* Ba2RhC2 [P-3m1, trigonal]: r²SCAN (remark: metallic, and in good metals electrons carry most of the heat) bulk over shear modulus 4.44, longitudinal sound speed 3.76 km/s, transverse sound speed 1.57 km/s, mean sound speed 1.77 km/s, Debye temperature 184 K, minimum lattice thermal conductivity 0.47 W/(m K)
* Y2Ru5SnSi2 [P4/mbm]: r²SCAN (remark: metallic, and in good metals electrons carry most of the heat) bulk over shear modulus 1.94, longitudinal sound speed 5.89 km/s, transverse sound speed 3.26 km/s, mean sound speed 3.63 km/s, Debye temperature 426 K, minimum lattice thermal conductivity 1.1 W/(m K)
* ordered Mg0.5Zn0.5Pd2 [C2/m, monoclinic]: r²SCAN (remark: metallic, and in good metals electrons carry most of the heat) bulk over shear modulus 2.98, longitudinal sound speed 4.64 km/s, transverse sound speed 2.23 km/s, mean sound speed 2.51 km/s, Debye temperature 305 K, minimum lattice thermal conductivity 0.84 W/(m K)
* MgV4O10 [P-1, triclinic]: r2SCAN+U bulk over shear modulus 2.07, longitudinal sound speed 5.27 km/s, transverse sound speed 2.86 km/s, mean sound speed 3.19 km/s, Debye temperature 395 K, minimum lattice thermal conductivity 1.1 W/(m K)
* La8Ag2Zn [C2/m]: r²SCAN (remark: metallic, and in good metals electrons carry most of the heat) bulk over shear modulus 2.35, longitudinal sound speed 2.73 km/s, transverse sound speed 1.42 km/s, mean sound speed 1.59 km/s, Debye temperature 150 K, minimum lattice thermal conductivity 0.31 W/(m K)
* ZrAu6In [C2/m, monoclinic]: r²SCAN (remark: metallic, and in good metals electrons carry most of the heat) bulk over shear modulus 4.83, longitudinal sound speed 3.35 km/s, transverse sound speed 1.35 km/s, mean sound speed 1.53 km/s, Debye temperature 173 K, minimum lattice thermal conductivity 0.48 W/(m K)
* potassium manganese chloride (KMnCl3) [Pnma, orthorhombic]: r2SCAN+U bulk over shear modulus 2.19, longitudinal sound speed 4.52 km/s, transverse sound speed 2.40 km/s, mean sound speed 2.69 km/s, Debye temperature 274 K, minimum lattice thermal conductivity 0.61 W/(m K)
* ZrTi2Co [Cmcm, orthorhombic]: r²SCAN (remark: metallic, and in good metals electrons carry most of the heat) bulk over shear modulus 3.08, longitudinal sound speed 5.44 km/s, transverse sound speed 2.59 km/s, mean sound speed 2.92 km/s, Debye temperature 339 K, minimum lattice thermal conductivity 0.90 W/(m K)
* C7H9CuNO7P2 [P-1]: r2SCAN+rVV10 bulk over shear modulus 1.92, longitudinal sound speed 4.84 km/s, transverse sound speed 2.68 km/s, mean sound speed 2.99 km/s, Debye temperature 428 K, minimum lattice thermal conductivity 1.3 W/(m K)
* K4Ti4OI12 [Cm, monoclinic]: r2SCAN+U+rVV10 bulk over shear modulus 3.19, longitudinal sound speed 2.40 km/s, transverse sound speed 1.13 km/s, mean sound speed 1.27 km/s, Debye temperature 114 K, minimum lattice thermal conductivity 0.24 W/(m K)
* Pd4PtCu5 [P4/mmm, tetragonal]: r²SCAN (remark: metallic, and in good metals electrons carry most of the heat) bulk over shear modulus 3.76, longitudinal sound speed 4.57 km/s, transverse sound speed 2.03 km/s, mean sound speed 2.29 km/s, Debye temperature 288 K, minimum lattice thermal conductivity 0.86 W/(m K)
* Ag2Au7 [P-62m, hexagonal]: r²SCAN (remark: metallic, and in good metals electrons carry most of the heat) bulk over shear modulus 8.02, longitudinal sound speed 3.11 km/s, transverse sound speed 1.02 km/s, mean sound speed 1.16 km/s, Debye temperature 132 K, minimum lattice thermal conductivity 0.42 W/(m K)
* CaLa5Y6 [C2/m, monoclinic]: r²SCAN (remark: metallic, and in good metals electrons carry most of the heat) bulk over shear modulus 1.55, longitudinal sound speed 3.38 km/s, transverse sound speed 1.99 km/s, mean sound speed 2.21 km/s, Debye temperature 199 K, minimum lattice thermal conductivity 0.38 W/(m K)
* BaPtCd2 [Cmcm, orthorhombic]: r²SCAN (remark: metallic, and in good metals electrons carry most of the heat) bulk over shear modulus 2.10, longitudinal sound speed 2.87 km/s, transverse sound speed 1.55 km/s, mean sound speed 1.73 km/s, Debye temperature 174 K, minimum lattice thermal conductivity 0.38 W/(m K)
* InNb4O5F [P4/mmm, tetragonal]: r²SCAN (remark: metallic, and in good metals electrons carry most of the heat) bulk over shear modulus 1.86, longitudinal sound speed 6.47 km/s, transverse sound speed 3.62 km/s, mean sound speed 4.03 km/s, Debye temperature 504 K, minimum lattice thermal conductivity 1.3 W/(m K)
* CaMnCuC [P4/nmm, tetragonal]: r²SCAN (remark: metallic, and in good metals electrons carry most of the heat) bulk over shear modulus 2.19, longitudinal sound speed 5.46 km/s, transverse sound speed 2.91 km/s, mean sound speed 3.25 km/s, Debye temperature 394 K, minimum lattice thermal conductivity 1.0 W/(m K)
* CuZn3Se4 [P-43m, cubic]: r²SCAN (remark: metallic, and in good metals electrons carry most of the heat) bulk over shear modulus 3.07, longitudinal sound speed 4.18 km/s, transverse sound speed 1.99 km/s, mean sound speed 2.24 km/s, Debye temperature 238 K, minimum lattice thermal conductivity 0.58 W/(m K)
* Ta6AlSi [Pm-3]: r²SCAN (remark: metallic, and in good metals electrons carry most of the heat) bulk over shear modulus 3.06, longitudinal sound speed 4.48 km/s, transverse sound speed 2.14 km/s, mean sound speed 2.40 km/s, Debye temperature 278 K, minimum lattice thermal conductivity 0.74 W/(m K)
* YTa6C3S6 [C2/m]: r²SCAN (remark: metallic, and in good metals electrons carry most of the heat) bulk over shear modulus 1.64, longitudinal sound speed 5.03 km/s, transverse sound speed 2.92 km/s, mean sound speed 3.24 km/s, Debye temperature 377 K, minimum lattice thermal conductivity 0.92 W/(m K)
* Ir2InB [Imm2, orthorhombic]: r²SCAN (remark: metallic, and in good metals electrons carry most of the heat) bulk over shear modulus 2.57, longitudinal sound speed 4.78 km/s, transverse sound speed 2.42 km/s, mean sound speed 2.71 km/s, Debye temperature 334 K, minimum lattice thermal conductivity 0.91 W/(m K)
* In3SnBi [P21/m, monoclinic]: r2SCAN+rVV10 (remark: metallic, and in good metals electrons carry most of the heat) bulk over shear modulus 2.29, longitudinal sound speed 3.10 km/s, transverse sound speed 1.63 km/s, mean sound speed 1.82 km/s, Debye temperature 180 K, minimum lattice thermal conductivity 0.39 W/(m K)
* Ta2Pd3Se8 [Pbam, orthorhombic]: r²SCAN bulk over shear modulus 1.47, longitudinal sound speed 2.59 km/s, transverse sound speed 1.55 km/s, mean sound speed 1.71 km/s, Debye temperature 178 K, minimum lattice thermal conductivity 0.38 W/(m K)
* C14H14BrFO [P1, triclinic]: r2SCAN+rVV10 bulk over shear modulus 2.11, longitudinal sound speed 3.57 km/s, transverse sound speed 1.92 km/s, mean sound speed 2.15 km/s, Debye temperature 303 K, minimum lattice thermal conductivity 0.93 W/(m K)
* Lu2Ti2O5Se2 [I4/mmm, tetragonal]: r²SCAN bulk over shear modulus 1.34, longitudinal sound speed 4.37 km/s, transverse sound speed 2.67 km/s, mean sound speed 2.95 km/s, Debye temperature 353 K, minimum lattice thermal conductivity 0.87 W/(m K)